Computed values

NbCa2O3 (space group C2/m, No. 12) by HSE06 hybrid DFT -> volume 12 Å³/atom
As (space group P63/mmc, No. 194) by r2SCAN+D4 -> net moment 0.0 μB/atom
Pa2NiLiS5 (space group Cmc21, No. 36) by HSE06 hybrid DFT -> calculated least direct gap 0.58 eV
Ta3Rh (space group Pm-3n) by r2SCAN meta-GGA -> net moment 0.0 μB/atom
Y2LaSrS4 (space group P2/m, No. 10) by r2SCAN meta-GGA -> energy of formation -2.3 eV/atom
K3BAs2 (space group C2/c, No. 15) by r2SCAN+rVV10 -> isochoric specific heat at 298 K 0.489 J/(g K)
SrLiSeBr (space group R-3m, No. 166) by r2SCAN+rVV10 -> energy above hull 60 meV/atom, cohesive energy 3.94 eV/atom, density 3.78 g/cm³
CdCaTl2F6 (space group P4/mmm, No. 123) by r2SCAN+rVV10 -> net moment 0.0 μB/atom
PtSbS (space group P213), at 4 GPa by MS-PBEl -> density of states within about 0.4 eV of the Fermi level 0.404 states/eV per atom
GaAgMg (space group Pmma, No. 51) by r2SCAN meta-GGA -> field gradient Vzz (Ga) 6.42 ×10²¹ V/m², field gradient's asymmetry (Ga) 0.55, quadrupole coupling size (Ga) 26.6 MHz, highest NQR line (Ga) 13.9 MHz
LaAu8Zn4 (space group I4/mmm) by r2SCAN meta-GGA -> permittivity at 633 nm (ε1) -18, permittivity at 633 nm (ε2) 14
Zn3Au2RhY3 (space group P-62m, No. 189) by r2SCAN meta-GGA -> states at the Fermi level 0.77 per eV per atom
AuCs6H5 (space group C2/m, No. 12) by r2SCAN+rVV10 -> mean Bader charge (Cs) 0.76 e, mean Bader charge (Au) -0.79 e, mean Bader charge (H) -0.76 e
CaGeF6 (space group R-3, No. 148) by r2SCAN meta-GGA -> energy above hull 0.0 meV/atom, cohesive energy 4.71 eV/atom, density 3.28 g/cm³
MoNb4Zr (space group C2/m, No. 12) by r2SCAN meta-GGA -> bulk modulus 165 GPa
CrSe2 (space group P-3m1) by rVV10 (remark: without LO-TO splitting) -> top optical phonon 245 cm-1
ZnAlAsSe (space group R3m), Se vacancy by r2SCAN with HSE06 band edges (remark: further charges may be stable) -> transition level above valence band (+2/0) 0.99 eV, transition level below conduction band (+2/0) 1.43 eV, transition level above valence band (0/-2) 1.92 eV, transition level below conduction band (0/-2) 0.50 eV
ZnNiCoZr (space group F-43m, No. 216), +0.5% uniaxial deformation along [111] by PET-OMat-S (machine-learned potential) -> lowest optical phonon at the zone centre (negative if imaginary) 151.6 cm⁻¹
o-HfO2 (space group Pca21, No. 29), Mn_i center by r2SCAN with HSE06 band edges (remark: further charges may be stable) -> unpaired electrons (charge +4) 3, unpaired electrons (charge +3) 2, unpaired electrons (charge +2) 1, unpaired electrons (charge -1) 0.00, unpaired electrons (charge -2) 1, unpaired electrons (charge -3) 0.00
In2TiO5 (space group Cmcm), at 300 K by r2SCAN meta-GGA -> lattice thermal conductivity 5.5 W/(m K), isotopically pure lattice thermal conductivity 5.5 W/(m K), lattice thermal conductivity in 100 nm grains 3.5 W/(m K), lattice thermal diffusivity 2.3 mm²/s, isochoric heat capacity 2.42 MJ/(m³ K), heat capacity weighted anharmonic linewidth percent of frequency 4.0
Cu2PdY2 (space group C2/m, No. 12) by r2SCAN meta-GGA -> field gradient Vzz (Pd) -8.09 ×10²¹ V/m², field gradient's asymmetry (Pd) 0.51, quadrupole coupling size (Pd) 129 MHz, highest NQR line (Pd) 37.0 MHz
Sc4O3N (space group Pm-3m, No. 221) by r2SCAN meta-GGA -> mean Bader basin volume (Sc) 9.3 Å³, mean Bader basin volume (O) 12.2 Å³, mean Bader basin volume (N) 14.4 Å³
ZnBeSi2N4 (space group I-4) by HSE06 hybrid DFT -> calculated band gap 4.8 eV
ordered Hf0.875Ti0.125O2 (space group P1, No. 1), electrons by HSE06 with spin–orbit coupling (remark: The electrons are so heavy that they may hop rather than move in bands, which the calculation assumes) -> Seebeck coefficient at 600 K (doping 1e+18 per cm³) -818 μV/K, Seebeck coefficient at 600 K (doping 1e+19 per cm³) -620 μV/K, Seebeck coefficient at 600 K (doping 1e+20 per cm³) -421 μV/K, Seebeck coefficient at 600 K (doping 1e+21 per cm³) -220 μV/K